Calculated properties

- Pb2ZnCdCs4 (No. 12): r2SCAN hole mass (along b) 0.79 m_e, hole mass (at 7° from c) 2.1 m_e, hole mass (at 7° from the normal to the bc plane) 2.2 m_e